According to GGA-PBEsol, BaSrO2 (P4/mmm) has a compression modulus of 84 GPa.
At the r²SCAN level, Sm3NiAl3Ge2 (P-62m, No. 189) shows a ρ of 6.73 g/cm³ and a density of states at the Fermi energy of 0.401 per eV per atom.
At the r²SCAN level, CaBeH4 (I41/amd, No. 141) shows an average volume per atom of 10.8 Å3/atom.
At the DFT-LDA level, a sheet of 3R-MoS2 (R3m) (2 layers) shows a cleaving energy of 0.33 J m-2.
At the r2SCAN+U level, Mn5O4F2 (P-4m2, No. 115) shows a ρ of 4.32 g/cm³.
According to r²SCAN, GdBi2O4F (P4/mmm) has a net spin moment of 0.00 μB/atom.
At the GGA-PBE level, NiCu (I41/amd, No. 141) (remark: doubtful) shows a N(E) within ~0.2 eV of EF of 1.075 states/eV per atom.
According to r²SCAN, ordered FeSe1.5S0.5 (Pm, No. 6) has a ρ of 6.70 g/cm³ and an E_coh of 3.64 eV per atom.
According to GGA-PBE, rock-salt TmS (remark: 4f moments left out) has a net spin moment of 0.00 μB/atom.
According to PW91, β-Ti (remark: doubtful: it includes the strain energy of another functional's geometry) has an energy relative to hcp of 108.8 meV atom⁻¹.
At the PBE+D3(BJ) level, a two-dimensional structure of MoSe2 (P21/m, No. 11) (1L nanosheet) shows a cleaving energy of 0.52 J m-2.
According to r²SCAN, SrTlPb (P63/mmc, No. 194) has an average volume per atom of 32.8 Å3/atom.